Computed values

Formula	Symmetry	experimental value	Method	Remark	Result
Mn(SO4)2 (manganese(IV) sulfate)	C2/m	-	r2SCAN+U+rVV10	-	density 3.23 g/cm³
amorphous Co59B35Sc6	-	-	r2SCAN	a learned potential made the glass	density 7.26 g/cm³
Ag2CdSiS4	I-4	-	r2SCAN+rVV10	-	density 4.57 g/cm³; energy above competing phases -4 meV/atom; cohesive energy 3.66 eV/atom
ReCo2B4	Immm	-	r2SCAN	-	density 10.19 g/cm³; energy above competing phases 242 meV/atom; cohesive energy 6.04 eV/atom; states at Fermi level 0.40 per eV per atom
Cs2MgSnCl6	Fm-3m	-	r2SCAN	-	density 3.43 g/cm³; energy above competing phases 26 meV/atom; cohesive energy 3.36 eV/atom
β-magnesium arsenide	P-3m1	Mg3As2 (Mn2O3 type, Ia-3): density = 3.148 g/cm³	r2SCAN	-	density 3.49 g/cm³; energy above competing phases 31 meV/atom; cohesive energy 2.94 eV/atom
CoRuAg	I4mm	-	r2SCAN	-	density 10.56 g/cm³; mean distance to the nearest neighbour 2.551 Å; lattice constant a 2.719 Å; lattice constant c 11.40 Å; mean distance from the Ru site to its 12 nearest neighbours 2.695 Å
Pd4GeSi	P4/mmm	-	r2SCAN	-	density 9.149 g/cm³; mean distance to the nearest neighbour 2.474 Å; lattice constant a 3.968 Å; lattice constant c 6.067 Å; mean distance from the Pd site to its 4 nearest neighbours 2.498 Å
Ba24W7O42(SO6)	Fm-3m	-	HSE06	-	density 6.61 g/cm³; energy above competing phases 135 meV/atom
MgPdBi2	P3m1	-	r2SCAN+rVV10	-	density 8.94 g/cm³; energy above competing phases 10 meV/atom; cohesive energy 3.19 eV/atom; states at Fermi level 0.34 per eV per atom
KMg2SbP	P4/nmm	-	rev-vdW-DF2	-	density 3.15 g/cm³; energy above competing phases 109 meV/atom; states at Fermi level 0.14 per eV per atom
Sc5GaS4	I4/m	-	r2SCAN	-	density 3.82 g/cm³; energy above competing phases 17 meV/atom; cohesive energy 5.31 eV/atom
CeRuPN	P4/nmm	-	r2SCAN	-	density 7.26 g/cm³; energy above competing phases -62 meV/atom; cohesive energy 5.95 eV/atom; states at Fermi level 0.35 per eV per atom
Cs3PrN2	P-421m	-	r2SCAN	-	density 2.59 g/cm³; energy above competing phases 61 meV/atom; states at Fermi level 0.68 per eV per atom
TaO(PO4) (tantalum oxyphosphate)	Pnma	-	r2SCAN	-	density 4.75 g/cm³; energy above competing phases -171 meV/atom; cohesive energy 6.46 eV/atom
Pd8Zn3	C2/m	-	r2SCAN	-	density 10.84 g/cm³; mean distance to the nearest neighbour 2.680 Å; lattice constant a 8.654 Å; lattice constant b 3.816 Å; lattice constant c 10.11 Å; β of the conventional cell 106.0 °
CeSb (cerium antimonide)	P4/mmm	-	r2SCAN+rVV10	-	density 7.56 g/cm³
Mg3VN3	Cmcm	-	r2SCAN	-	density 3.31 g/cm³
Ca6Al2N	I4/mmm	-	r2SCAN	-	density 2.08 g/cm³
AgInI2	I4/mcm	-	r2SCAN	-	density 5.83 g/cm³; energy above competing phases 56 meV/atom; cohesive energy 2.36 eV/atom
Cu2GaAlO4	P-3m1	-	r2SCAN+U	-	density 5.73 g/cm³; energy above competing phases 9 meV/atom
Sc7In3S12	Cm	-	r2SCAN+rVV10	-	density 3.48 g/cm³; energy above competing phases 36 meV/atom; cohesive energy 5.20 eV/atom
Rh2PtSn	Pmmn	-	r2SCAN	-	density 13.87 g/cm³; energy above competing phases 60 meV/atom; cohesive energy 5.23 eV/atom; states at Fermi level 1.07 per eV per atom
Y2NBrF	P-3m1	-	r2SCAN+D4	-	density 5.35 g/cm³; energy above competing phases 51 meV/atom; states at Fermi level 0.27 per eV per atom
Sr12Sn4OS15	I-43m	-	r2SCAN	-	density 3.93 g/cm³; energy above competing phases 60 meV/atom; cohesive energy 4.53 eV/atom
Mn4Ni3Cu8Au	P4mm	-	r2SCAN	-	density 9.35 g/cm³; energy above competing phases 58 meV/atom; cohesive energy 3.94 eV/atom; states at Fermi level 0.26 per eV per atom
amorphous Ga29Ge29In29Zn13 oxide	-	-	r2SCAN+rVV10	a learned potential made the glass	density 5.46 g/cm³
a-Sb48Te40Ge12	-	-	r2SCAN+rVV10	a learned potential made the glass	density 5.892 g/cm³; Young's modulus 25.650 GPa; mean coordination 2.884; mean bond length 2.840 Å; formation energy 0.060 eV/atom
KTiTe2	R-3m	-	r2SCAN+rVV10	-	density 4.78 g/cm³; cohesive energy 3.74 eV/atom
CoGaGeO5	Cc	-	r2SCAN+U	-	density 6.41 g/cm³; energy above competing phases 84 meV/atom
Ba2MoF8	C2/m	-	r2SCAN+U	-	density 4.31 g/cm³
MgTeO4	P2/c	-	r2SCAN	-	density 5.46 g/cm³; energy above competing phases -54 meV/atom; cohesive energy 4.34 eV/atom